First-principles data

When cubic perovskite AgZnF3 is calculated with PBEsol, the unit cell volume is 63.38 Å³ and the number of atoms in the cell is 5.